* Ca2Lu2O5 (space group P4/mmm, No. 123): WC unit cell volume (9 atoms) 134.6 Å³
* Th2CeO6 (space group Immm, No. 71): DFT-PBEsol unit cell volume 250.5 Å³, number of formula units Z 2
* InAlAsSb (space group R3m, No. 160): HISS unit cell volume (hexagonal axes, 24 atoms) 681.2 Å³, volume per atom 28.38 Å³
* La3Au3AsP2H3 (space group R3, No. 146): PET-OMat-S+D3(BJ) (machine-learned potential) unit cell volume (hexagonal axes, 36 atoms) 629.4 Å³
* Mo3TcC2 (space group Pc, No. 7): DFT-r2SCAN unit cell volume 146.5 Å³, number of formula units Z 2
* Na4Bi3InTe8 (space group R-3m, No. 166): r2SCAN+rVV10 unit cell volume (hexagonal axes, 48 atoms) 1519 Å³
* CsCaCl3 (space group P4/mbm): DFT (LDA) unit cell volume (Z = 2) 288.3 Å³
* CuFeInO4 (space group Cm): r2SCAN+U unit cell volume (14 atoms) 164.1 Å³
* YCu2Si2 (space group I4/mmm, No. 139): DFT-PBEsol unit cell volume 152.6 Å³, number of formula units Z 2
* Cu2InAlO4 (space group P-3m1): DFT-r2SCAN unit cell volume 94.08 Å³, number of atoms in the cell 8, volume per atom 11.76 Å³
* RhPtPb4 (space group I422, No. 97): PET-OMAD-S (machine-learned potential) unit cell volume (Z = 2) 268.8 Å³
* NiPtSn (space group P2_1/m, No. 11): PET-OMat-S (machine-learned potential) unit cell volume 99.65 Å³, number of atoms in the cell 6
* Mg4P6Sb12S (space group I-43m, No. 217): DFT-HSE06 unit cell volume (46 atoms) 1483 Å³, volume per atom 32.25 Å³
* CoGa2 (space group Cmcm): r2SCAN+rVV10 unit cell volume (36 atoms) 479.1 Å³, volume per atom 13.31 Å³
* Sn2GeSiO8 (space group P1, No. 1): SevenNet-l3i5 (machine-learned potential) unit cell volume (24 atoms) 255.7 Å³
* HfN (space group P6_3/mmc, No. 194): DFT-PBE unit cell volume (4 atoms) 48.52 Å³